compound & space group & functional & volume per atom [Å³ per atom] \\
\hline
Au3 Nb1 & P4/nmm, No. 129 & r²SCAN-L & 18.2 \\
CsHf4O7N & C2/c & DFT (r2SCAN) & 17.7 \\